DFT results

PBEsol gives Sc3Cu (Pm-3m) a unit cell volume (Z = 1) of 78.24 Å³. r2SCAN gives ScOF (P-6m2) a unit cell volume (3 atoms) of 43.02 Å³ and a volume per atom of 14.34 Å³. PBEsol+D3(BJ) gives H2SeO3 (P1) a volume of the unit cell of 118.9 Å³ and a number of formula units Z of 2. PET-OMat-S (machine-learned potential) gives SrIr2CuGa4 (R-3m) a volume of the unit cell (hexagonal axes, 24 atoms) of 440.6 Å³ and a volume per atom of 18.36 Å³. r2SCAN+rVV10 predicts that hexagonal Mo3TlSe3 (No. 176) has a unit cell volume of 313.2 Å³ and a number of formula units Z of 2. PBEsol predicts that AuAg (P4/nmm) has a unit cell volume of 67.21 Å³ and a number of formula units Z of 2. WC predicts that orthorhombic Zn3Mg2S2Se3 (No. 44) has a cell volume V of 459.1 Å³, a number of formula units Z of 2 and a volume per atom of 22.95 Å³. r2SCAN+SOC gives tetragonal Pd3TaTi4 (No. 123) a cell volume (Z = 1) of 127.9 Å³.